First-principles data

DFT (PBE) gives B₇CCe₂ (space group Pmc2₁, No. 26) a magnetization M of 0.0 μB per atom.